Calculated properties

crystal	symmetry	method	total spin moment [μB per formula unit]
Cs₂WBr₆	I4/mmm	r2SCAN	0.00
CaMg₃Te₄	R3̄m	r2SCAN	0.00